According to SevenNet-l3i5 (machine-learned potential), Ag3Pd3Mn2 (space group I4mm) has a cell volume (16 atoms) of 258.6 Å³.
According to PBEsol+U, CoNaF4 (space group Cmmm) has a cell volume V (Z = 2) of 153.2 Å³ and a volume per atom of 12.77 Å³.
According to hybrid DFT (HSE06), CdHgCa2S4 (space group I-42m) has a unit cell volume of 453.3 Å³ and a number of atoms in the cell of 16.
According to DFT (PBEsol), BeCd2MgTe4 (space group I-4) has a unit cell volume (16 atoms) of 486.6 Å³.
According to SevenNet-l3i5 (machine-learned potential), NbTa3Ti2N6 (space group P-6m2) has a unit cell volume of 126.1 Å³ and a number of formula units Z of 1.
At the DFT (r2SCAN) level, Pt2MoZr3Si3 (space group Amm2) shows a cell volume V (18 atoms) of 297.2 Å³ and a volume per atom of 16.51 Å³.
According to DFT (r2SCAN), Ca3SiN3 (space group R-3) has a cell volume (hexagonal axes) of 648.1 Å³ and a number of atoms in the cell of 42.
At the DFT (r2SCAN) level, Ir2RuSrB2 (space group Cmmm) shows a cell volume V (Z = 2) of 163.7 Å³.
At the DFT (r2SCAN) level, MoMg2CaN4 (space group Pmn2_1) shows a unit cell volume (Z = 2) of 223.2 Å³ and a volume per atom of 13.95 Å³.
According to LAK, CsPbO6I (space group P312) has a cell volume V (Z = 1) of 174.7 Å³.
According to PET-MAD-S 1.6 (machine-learned potential), InAlAsSb (space group Pmm2) has a cell volume V of 114.7 Å³ and a number of atoms in the cell of 4.
At the MACE-MPA-0 (machine-learned potential) level, antifluorite Mg2C shows a conventional cell volume of 162.5 Å³ and a number of formula units Z of 4.
According to hybrid DFT (HSE06), Hf2CuLiN2Se2 (space group P2/m) has a unit cell volume of 242.4 Å³ and a number of formula units Z of 2.
According to hybrid DFT (HSE06), Al5Sb3As2 (space group Cm) has a cell volume V of 532.4 Å³, a number of formula units Z of 2 and a volume per atom of 26.62 Å³.
At the HISS level, Ga2B2N2SbAs (space group Cm) shows a unit cell volume of 216.3 Å³ and a number of atoms in the cell of 16.
At the DFT (PBE) level, Co4Dy13Mg7 (space group R3m) shows a unit cell volume (hexagonal axes) of 1812 Å³ and a number of formula units Z of 3.
At the DFT (r2SCAN) level, Ba9Te2Se (space group C2/m) shows a unit cell volume of 1382 Å³ and a number of atoms in the cell of 24.
At the SevenNet-l3i5 (machine-learned potential) level, CuNi3Co4 (space group P2/m) shows a volume of the conventional unit cell (8 atoms) of 87.73 Å³.
At the DFT (r2SCAN) level, AgCuZnGeTe4 (space group I-4) shows a cell volume V of 460.8 Å³, a number of formula units Z of 2 and a volume per atom of 28.80 Å³.
According to DFT (PBEsol), Au3Mg2Ba (space group P4/mmm) has a conventional cell volume (Z = 1) of 125.7 Å³.
According to DFT (r2SCAN), In21Pd10Th4 (space group C2/m) has a unit cell volume (70 atoms) of 1504 Å³ and a volume per atom of 21.49 Å³.
At the DFT (r2SCAN) level, AlGa4AsN6 (space group R3) shows a volume of the unit cell (hexagonal axes, Z = 3) of 425.8 Å³ and a volume per atom of 11.83 Å³.
According to r²SCAN+rVV10, SiOF2 (space group Pnma) has a volume of the conventional unit cell (16 atoms) of 203.5 Å³.
At the DFT (r2SCAN) level, AuPdCa3 (space group P2_1/c) shows a cell volume V (Z = 4) of 544.4 Å³.